r2SCAN+U gives monoclinic MnNi3Na3O8 (C2/m) (remark: the magnetic order is undecided) a net moment per formula unit of 4.00 μB.

HISS predicts that tetragonal NiPt2Fe (P4/mmm) has a magnetic moment of 5.70 μB/formula unit.

r²SCAN predicts that NaSrP (P-62m) has a magnetic moment of 0.00 μB per formula unit.

r2SCAN+rVV10 predicts that triclinic C8H34Co4N4O18P6 (P-1) has a net magnetic moment of 0.00 μB per formula unit.

r2SCAN-L gives orthorhombic Mn2BaNP (Cmcm) (remark: not the ground state) a magnetic moment per formula unit of 3.70 μB.

rev-vdW-DF2 gives trigonal BiPbBaAsF4 (P3m1) a total magnetic moment per formula unit of 0.00 μB.

r²SCAN predicts that Ruddlesden-Popper Ba2PbO4 (I4/mmm) has a total magnetic moment of 0.00 μB per formula unit.

r²SCAN predicts that La2CoPtO6 (R-3) has a magnetic moment of 0.00 μB/formula unit.

r²SCAN gives hexagonal AlAuMg (P-62m) a magnetic moment of 0.00 μB/formula unit.

r²SCAN predicts that monoclinic Si7C7H9 (C2/m) has a total spin moment of 0.00 μB/formula unit.

r²SCAN gives Ca3Sb (Cmcm) (remark: the magnetic order is undecided) a magnetic moment of 0.02 μB per formula unit.

r²SCAN predicts that HoTl3In4 (P4/mmm) (remark: 4f moments left out) has a net magnetic moment per f.u. of 0.00 μ_B.